DFT results

With r²SCAN+rVV10, we obtain for Y4SiI5 (C2/m) a volume of the conventional unit cell of 663.2 Å³ and a number of atoms in the cell of 20. With DFT-r2SCAN, we obtain for Ta3NbP4 (Cm) a unit cell volume of 246.9 Å³ and a number of formula units Z of 2. Calculations on LiTlPbI4 (P2_1/m) with r²SCAN+rVV10 yield a conventional cell volume (Z = 2) of 523.2 Å³. With DFT-PBE, we obtain for Lu2VCrO6 (P4/mmm) a cell volume of 109.7 Å³ and a number of atoms in the cell of 10. Calculations on NbN (P63mc) with DFT-r2SCAN yield a unit cell volume of 52.48 Å³ and a number of formula units Z of 2. With rev-vdW-DF2, we obtain for V6Te3Se (Amm2) (remark: doubtful: it relaxed to a cell whose proportions differ from the given one's by over 8%) a unit-cell volume of 372.7 Å³ and a number of formula units Z of 2. With DFT-r2SCAN, we obtain for In2GaScO6 (P1) a unit cell volume (Z = 1) of 129.4 Å³. Calculations on titanium dicarbide (P6/mmm) with DFT-PBEsol yield a volume of the unit cell of 23.03 Å³ and a number of atoms in the cell of 3.